Computed values

When orthorhombic YNiAl2 (Pnma, no. 62) is calculated with r²SCAN, the volume of the unit cell (32 atoms) is 564.5 Å³.